Simulation summary

1. cubic Fe7Ir (space group #229), (411) facet: DFT-r2SCAN surface energy 2.65 J/m2
2. CaS(100) (Fm-3m)/CdTe(100) (F-43m): r2SCAN+rVV10 work of separation 0.433 J/m², shortest distance across 2.60 Å, interface dipole -1.15 eV
3. cubic Cs2ZnMnF6 (space group #225): r2SCAN+U formation energy -2.90 eV/atom
4. rhombohedral Y4N3 (space group #166): r2SCAN+rVV10 calculated band gap 0.00 eV
5. Ag(AsF6)F (space group Imma): DFT-r2SCAN mean field temperature 353 K, Curie Weiss temperature -401 K, magnon bandwidth 170 meV, fastest magnon speed 96 km/s, slowest magnon speed 4.2 km/s
6. rhombohedral ZrAl8C7 (space group #166): DFT-HSE06 net magnetic moment 0.00 μB/atom
7. monoclinic RbAgIrF6 (space group #5): r2SCAN shifted to the HSE06 gap refractive index at 589 nm (at 6° from c) 1.57, refractive index at 589 nm (nearly perpendicular to the bc plane) 1.81, refractive index at 589 nm (along b) 2.06
8. triclinic CuIn2PuO8 (space group #2): r2SCAN+U nearest neighbours (Cu–O) 1.83 Å, nearest neighbours (Pu–O) 1.83 Å, nearest neighbours (In–O) 2.11 Å